DFT results

With LDA, we obtain for NbOsP (space group F-43m) a unit cell volume of 196.0 Å³, a number of atoms in the cell of 12 and a volume per atom of 16.33 Å³.
Calculations on PdSn (space group Pnma) with MACE-MPA-0 (machine-learned potential) yield a unit cell volume of 159.5 Å³, a number of formula units Z of 4 and a volume per atom of 19.94 Å³.
With r²SCAN+D3(BJ), we obtain for wurtzite cadmium monosulfide (space group P63mc) a unit cell volume of 99.88 Å³ and a number of formula units Z of 2.
Calculations on CLaSnTi2 (space group P4/mmm) with PBEsol yield a unit cell volume of 96.01 Å³ and a number of formula units Z of 1.
Calculations on Y2Cr3O12 (space group R32) with r²SCAN+U yield a unit cell volume (hexagonal axes) of 1004 Å³ and a number of formula units Z of 3.
Calculations on InGaS2 (space group I222) with LDA yield a unit cell volume of 344.2 Å³ and a number of formula units Z of 4.
Calculations on BiCs3Te3 (space group R3m) with MACE-MPA-0+D3(BJ) (machine-learned potential) yield a unit cell volume (hexagonal axes) of 1012 Å³ and a number of formula units Z of 3.
With PW91, we obtain for CdMgSSe (space group R3m) a unit cell volume (hexagonal axes) of 316.3 Å³, a number of formula units Z of 3 and a volume per atom of 26.36 Å³.
With PBEsol, we obtain for CoCrFeSn (space group F-43m) a unit cell volume (16 atoms) of 203.9 Å³.
Calculations on AuPt3 (space group P4/mmm) with rev-vdW-DF2 yield a unit cell volume (Z = 1) of 63.52 Å³ and a volume per atom of 15.88 Å³.
Calculations on LiO3 (space group Imm2) with r²SCAN yield a unit cell volume (8 atoms) of 74.50 Å³ and a volume per atom of 9.313 Å³.
With PET-MAD-S 1.6 (machine-learned potential), we obtain for Ga2PSb (space group P-4m2) a unit cell volume (4 atoms) of 97.32 Å³.